Computed values

KMnSb (P4/nmm) by HSE06 => computed electronic band gap 1.76 eV
MgPb4Se4S (Immm) by PBEsol => computed electronic band gap 0.32 eV
orthorhombic CaZrO3 (Pnma) by MS0 => computed electronic band gap 4.56 eV
C4H12I4N2 (P-1), at 9 GPa by M06-2X => computed electronic band gap 4.61 eV
Sc2HfCo (Cmcm) by r2SCAN => computed electronic band gap 0.00 eV
MgNi2In (P4/mmm) by TPSS => computed electronic band gap 0.00 eV
Sc12AgIn3 (P4/mmm) by r2SCAN => computed electronic band gap 0.00 eV
La2W3O12 (C2/c) by HSE06 => computed electronic band gap 5.35 eV
Na3PdCr2S6 (C2/m) by HSE06 => computed electronic band gap 0.98 eV
BeCdZn2Te4 (Cm) by DD-PBE0 => computed electronic band gap 2.10 eV
Li6Hf2Zr5TiNi8In6Pb2 (Cm) by HSE06 => computed electronic band gap 0.63 eV
CoMn2Te4 (Fd-3m) by HSE06 => computed electronic band gap 0.00 eV
TlAgSe (Pnma) by HSE06 => computed electronic band gap 1.15 eV
KFeMo2O8 (C2/c) by HSE06 => computed electronic band gap 3.89 eV
hexagonal InGaO3 (P63/mmc) by LDA => computed electronic band gap 1.48 eV; vs observed: InGaO3 (β-Ga2O3 type, C2/m): band gap 3.3 eV (approximate)
WNi9Pt2 (Immm) by r2SCAN => computed electronic band gap 0.00 eV
Ba12Ga3O5 (Ia-3d) by HSE06+D3 => computed electronic band gap 0.00 eV
Pu2Pd2In (P4/mbm), (101) surface, 5.2 Å film by LDA (remark: not the ground state) => computed electronic band gap 0.00 eV
C9H7N3OS (P-1) by HSE06 => computed electronic band gap 3.05 eV
AcBeGeH (P3m1) by HSE06 => computed electronic band gap 0.97 eV
CaCN2 (R-3m) by GW (G0W0@r2SCAN) => computed electronic band gap 5.93 eV
NbNiMo4 (Cmmm) by WC => computed electronic band gap 0.00 eV
Pr2O2S (P-3m1) by HSE06 (remark: 4f levels left out) => computed electronic band gap 3.93 eV
VPd5 (Cmmm), -1.6% biaxial strain in the (100) plane by r2SCAN => computed electronic band gap 0.00 eV